Simulation summary

Zr3Ni6Al2 [Im-3m], interstitial P; r²SCAN; P binding energy (one added atom): 3.20 eV; effective volume of one added phosphorus atom: 13.1 Å3; ΔM_tot of the cell on adding one P atom: 0.00 Bohr magnetons